DFT results

Q: What does r²SCAN give for a neutral Sc antisite on the Cu site (Sc_Cu) (site 3 of 3) in CaSc2Cu9 in C2/m, No. 12 (36-atom cell)?
A: The mean outward shift of the defect site's first shell of neighbours is 0.083 Å and the largest shift of a host atom is 0.190 Å.

Task: estimate the r2SCAN+rVV10 shifted to the HSE06 gap result for Na3SmEr2Te6 in C2/m (remark: 4f levels left out).
Answer: computed onset above band gap 1.09 eV, onset of direct absorption at 10 per μm 2.94 eV, direct absorption at 589 nm 0.00 per μm and efficiency of an ideal solar cell 0.5 μm thick by direct absorption 3.9 %